DFT-r2SCAN run on alpha-tin finished: volume of the unit cell (8 atoms) = 283.1 Å³, volume per atom = 35.39 Å³
DFT-PBE run on Zr3TiSi4 (space group Pm) finished: volume of the unit cell = 136.9 Å³, number of formula units Z = 1
PET-OMAD-S (machine-learned potential) run on InGa3P2As2 (space group P-4m2) finished: volume of the unit cell = 181.0 Å³, number of formula units Z = 1, volume per atom = 22.63 Å³
rev-vdW-DF2 run on ordered W₀.₅Mo₀.₅Te₂ (space group P-6m2) finished: volume of the unit cell (6 atoms) = 152.5 Å³
DFT-PBE run on V5Ga3Al (space group P63/mcm) finished: volume of the unit cell (18 atoms) = 255.1 Å³
HSEsol run on PdAl (space group R-3m) finished: volume of the unit cell (hexagonal axes) = 83.61 Å³, number of formula units Z = 3
r2SCANh run on Ga₄Al₂P₄S₃ (space group Cmc2₁) finished: volume of the unit cell = 1098 Å³, number of atoms in the cell = 52, volume per atom = 21.11 Å³
r2SCAN+D3(BJ)-ATM run on VIn₃O₄Cl₄ (space group Fmm2) finished: volume of the unit cell (Z = 4) = 904.5 Å³, volume per atom = 18.84 Å³
r2SCAN+D3(BJ) run on CuSn₃Zn₂O₆ (space group Cmm2) finished: volume of the unit cell (24 atoms) = 408.2 Å³, volume per atom = 17.01 Å³
DFT-PBEsol run on V₂GaN MAX phase finished: volume of the unit cell = 91.04 Å³, number of formula units Z = 2, volume per atom = 11.38 Å³
SCAN+rVV10 run on NbPt₃Se₆Te₂ (space group P3m1) finished: volume of the unit cell = 274.1 Å³, number of atoms in the cell = 12
DFT-PBE run on SbAlP₂ (space group R3m) finished: volume of the unit cell (hexagonal axes, 12 atoms) = 321.1 Å³